First-principles data

| formula | symmetry | system | expt. | method | result |
|---|---|---|---|---|---|
| N | P-1 | -1.5% uniaxial strain along [010] | unstrained N2 (solid): refractive index 1.22 (at 488 nm, 60 K) | HSE06+BSE | binding energy of the lowest Q = 0 exciton 5.918 eV; E<sub>opt</sub> (first bright exciton) 7.550 eV; BSE refractive index at 589 nm 1.415 |
| trigonal Pb<sub>2</sub>Cs<sub>3</sub>Cl<sub>9</sub> | No. 164 | - | - | r2SCAN+rVV10 | interband ε<sub>2</sub> at 3 eV 0.60; interband ε<sub>2</sub> at 5 eV 0.73 |
| gold (Au) | - | without spin polarization | - | r²SCAN | formation energy per atom 0.00 eV per atom |
| InCrO3 | R-3 | at 300 K | - | r2SCAN+U | upper cut-off frequency enclosing 50% of the integrated spectral thermal conductivity κ(ω) 69 1/cm; upper cut-off frequency enclosing 90% of the integrated spectral thermal conductivity κ(ω) 169 1/cm |